Computed values

Crystal & Space group & Theory & Remark & Result \\
\hline
rhombohedral NaCs$_2$H & R$\bar{3}$m, #166 & r2SCAN+rVV10 & - & volume of the conventional unit cell (hexagonal axes, 12 atoms) 577.9 Å³; volume per atom 48.16 Å³ \\
tetragonal ZnHg$_2$Pb$_2$Se$_5$ & I$\bar{4}$m2, #119 & r²SCAN & - & volume of the conventional unit cell (Z = 2) 636.3 Å³ \\
monoclinic GaAl$_3$In$_4$N$_8$ & Pm, #6 & GGA-PBE & - & volume of the conventional unit cell 213.6 Å³; number of atoms in the cell 16; volume per atom 13.35 Å³ \\
trigonal GaBiSO$_6$ & P312, #149 & PET-OMAD-S+D3(BJ) (machine-learned potential) & - & volume of the conventional unit cell 99.64 Å³; number of formula units Z 1 \\
tetragonal AuPuAs$_2$ & P4/nmm, #129 & r²SCAN & - & volume of the conventional unit cell (8 atoms) 164.5 Å³; volume per atom 20.56 Å³ \\
monoclinic Al$_2$InN$_3$ & Pm, #6 & SevenNet-0+D3(BJ) (machine-learned potential) & - & volume of the conventional unit cell (Z = 2) 145.0 Å³ \\
orthorhombic SnHgCuAgSe$_4$ & Ama2, #40 & DFT-LDA & - & volume of the conventional unit cell (32 atoms) 815.4 Å³; volume per atom 25.48 Å³ \\
Sr2MgBN3 & P4/mmm & BEEF-vdW & - & volume of the conventional unit cell 114.6 Å³; number of formula units Z 1 \\
tistarite (Ti$_2$O$_3$) & - & GGA-PBE & - & volume of the conventional unit cell (hexagonal axes) 315.6 Å³; number of atoms in the cell 30 \\
monoclinic AgInSe$_2$O$_8$ & C2/m, #12 & r²SCAN & - & volume of the conventional unit cell 350.2 Å³; number of formula units Z 2 \\
trigonal TiYSbO$_6$ & P312, #149 & r²SCAN & - & volume of the conventional unit cell 112.6 Å³; number of formula units Z 1; volume per atom 12.51 Å³ \\
hexagonal InCu$_5$ & P$\bar{6}$2m, #189 & r2SCAN+rVV10 & - & volume of the conventional unit cell (6 atoms) 77.07 Å³; volume per atom 12.84 Å³ \\
trigonal CdPt$_2$B & P$\bar{3}$m1, #164 & mBEEF & doubtful: it relaxed to a cell whose proportions differ from the given one's by over 8% & volume of the conventional unit cell (4 atoms) 59.00 Å³; volume per atom 14.75 Å³ \\
BaPbTi2O6 & Pmm2 & r²SCAN & - & volume of the conventional unit cell 129.9 Å³; number of formula units Z 1; volume per atom 12.99 Å³ \\
monoclinic GeSiO$_4$ & Cc, #9 & GGA-PBEsol & - & volume of the conventional unit cell 362.4 Å³; number of formula units Z 4; volume per atom 15.10 Å³ \\
trigonal Al$_2$Cr$_3$NbC$_2$ & P3m1, #156 & SevenNet-l3i5 (machine-learned potential) & - & volume of the conventional unit cell (8 atoms) 97.46 Å³ \\
Na2TeF6 & P312 & r²SCAN & - & volume of the conventional unit cell (9 atoms) 133.0 Å³ \\
hexagonal WSSe & P$\bar{6}$m2, #187 & PET-OMAD-S+D3(BJ) (machine-learned potential) & - & volume of the conventional unit cell (Z = 2) 105.8 Å³ \\
tetragonal Ba$_4$PBiO & I4mm, #107 & GGA-PBEsol & - & volume of the conventional unit cell (Z = 2) 472.7 Å³; volume per atom 33.76 Å³ \\
orthorhombic AlTa & Cmcm, #63 & DFT-LDA & - & volume of the conventional unit cell (Z = 4) 128.0 Å³; volume per atom 16.00 Å³ \\
tetragonal Sn$_4$CdCo & I4/mcm, #140 & GGA-PBE & - & volume of the conventional unit cell (Z = 4) 552.5 Å³ \\
rhombohedral CaSiO$_3$ & R$\bar{3}$, #148 & r²SCAN & - & volume of the conventional unit cell (hexagonal axes, 90 atoms) 1193 Å³; volume per atom 13.26 Å³ \\
tetragonal Ti$_2$CrN$_3$ & I4/mmm, #139 & r²SCAN & - & volume of the conventional unit cell 111.5 Å³; number of atoms in the cell 12 \\
orthorhombic PtCuO$_2$ & Pmna, #53 & r²SCAN & - & volume of the conventional unit cell (8 atoms) 94.24 Å³; volume per atom 11.78 Å³ \\
Nb2SiSb3 & P-4m2 & r²SCAN & - & volume of the conventional unit cell 122.1 Å³; number of atoms in the cell 6 \\
tetragonal TiCaO$_3$ perovskite & - & MACE-MPA-0 (machine-learned potential) & - & volume of the conventional unit cell (Z = 4) 230.4 Å³ \\
rhombohedral ZnCd$_3$S$_2$Te$_2$ & R3m, #160 & HSE & - & volume of the conventional unit cell (hexagonal axes, 24 atoms) 687.4 Å³; volume per atom 28.64 Å³ \\
cubic OsBaO$_3$ & Pm$\bar{3}$m, #221 & CHGNet 0.3.0 (machine-learned potential) & - & volume of the conventional unit cell (5 atoms) 66.99 Å³ \\
tetragonal BaSe$_2$S & P$\bar{4}$2$_1$m, #113 & r2SCAN+rVV10 & - & volume of the conventional unit cell 219.2 Å³; number of formula units Z 2; volume per atom 27.40 Å³ \\
rhombohedral HfZnO$_3$ & R$\bar{3}$c, #167 & MACE-MPA-0 (machine-learned potential) & - & volume of the conventional unit cell (hexagonal axes) 361.9 Å³; number of atoms in the cell 30 \\
hexagonal ordered Ge$_{0.75}$Si$_{0.25}$ & P6$_3$mc, #186 & PET-OMat-S (machine-learned potential) & - & volume of the conventional unit cell 182.9 Å³; number of atoms in the cell 8 \\
cubic PrH$_2$ & - & vdW-DF2 & - & volume of the conventional unit cell 181.7 Å³; number of formula units Z 4 \\